Simulation summary

1. La2O2(SeO4) (C2/c): r2SCAN specific heat capacity at constant volume c_V (T = 298 K) 0.386 J/g·K
2. La4Cu3Sb8 (P-4m2): r2SCAN+rVV10 perceptual lightness L* 72, colour parameter a* -1, CIELAB yellow-blue coordinate b* -2, chroma C* 2
3. Pd8TeS (P-4): HSE06 calculated energy gap 0.0 eV
4. Cu2PdGeO5 (P-1): r2SCAN+U crystal density 6.71 g/cm^3, signed distance to the hull of all other phases (positive above) 20 meV atom⁻¹
5. rhombohedral CuScO2, fluorine substituting for oxygen (F_O): r2SCAN with HSE06 band edges trap level E_t − E_v (+/0) 2.64 eV, trap depth E_c − E_t (+/0) 0.96 eV, trap level E_t − E_v (0/−) 2.66 eV, trap depth E_c − E_t (0/−) 0.94 eV
6. RbSmP4O12 (C2/c): r2SCAN high-frequency dielectric constant 2.59, phonon contribution to the static permittivity 4.36, optical index n 1.61, Δn 0.003, reflectivity below the band gap 0.055, α_e 20.5 Å³ per formula unit
7. Ca2PtSi3 (P6/mmm): r2SCAN (remark: metallic, and in good metals electrons carry most of the heat) Pugh's ductility index (B/G) 1.49, v_l 5.65 km/s, sound velocity v_T (shear mode) 3.36 km/s, mean sound velocity v_m 3.72 km/s, Debye temperature (Θ_D) 404 K, minimum lattice thermal conductivity 0.92 W/m·K
8. AgAl3O5 (P-3m1): r2SCAN crystal density 4.97 g/cm^3, signed distance to the hull of all other phases (positive above) 39 meV atom⁻¹, cohesion energy 5.86 eV per atom